formula & space group & theory & K$_{0}$ [GPa] \\
\hline
MgFe$_{6}$As$_{4}$ & P$\bar{6}$m2, No. 187 & DFT-r2SCAN & 98 \\